Compound	Space group	System	Theory	Result
Al5PdNiZr	I4mm, No. 107	-	r²SCAN	unscreened Drude ħω_p 3.90 eV; minimum unscreened ħω_p over polarizations 2.58 eV; first (lowest) plasmon energy 17.12 eV; solar absorptivity of the opaque material 45 %; luminous transmittance of a 10 nm thick film 22 %; energy width ΔE of the hyperbolic window 0.00 eV
Pd2Ni	I4/mmm	(100) surface, 5.4 Å film	PBEsol+DMFT	maximum PM-phase persistent d-shell moment 0.921 Bohr magnetons; max. instantaneous d moment 1.060 Bohr magnetons
PaCuCsSe3	Cmcm, No. 63	-	r²SCAN+rVV10	magnitude of the Cu quadrupole coupling constant 1.73 MHz; highest NQR transition frequency for Cu 0.911 MHz
TaLaSe3	C2/m, No. 12	-	r²SCAN	unscreened Drude ħω_p 1.92 eV; minimum unscreened ħω_p over polarizations 0.86 eV; first (lowest) plasmon energy 16.88 eV; solar absorptivity of the opaque material 70 %; luminous transmittance of a 10 nm thick film 53 %; energy width ΔE of the hyperbolic window 0.38 eV
SnCuOF7	P1, No. 1	-	r²SCAN+rVV10	E_form -2.00 eV atom⁻¹
PdCuSe3	P21/m, No. 11	-	r²SCAN	3d orbital population per Cu atom (occupied states) 9.6; Cu 3d-band center vs. EF (occupied states) -2.69 eV; 4d orbital population per Pd atom (occupied states) 8.8; Pd 4d-band center vs. EF (occupied states) -3.61 eV; 4p orbital population per Se atom (occupied states) 4.4; Se 4p-band center vs. EF (occupied states) -3.54 eV
ScMo	P4/nmm	-	r²SCAN	modulus of elasticity in shear 54.9 GPa; elastic modulus 139 GPa; Poisson ratio 0.27; calculated density 5.99 g/cc; bulk modulus −V(∂P/∂V) 94.6 GPa; universal anisotropy index A^U 0.89
TlRbAsS3	C2/m, No. 12	-	r²SCAN+rVV10	As-site Vzz 3.16 ×10²¹ V/m²; asymmetry parameter η of the As EFG tensor 0.77; magnitude of the As quadrupole coupling constant 23.7 MHz; highest NQR transition frequency for As 13.0 MHz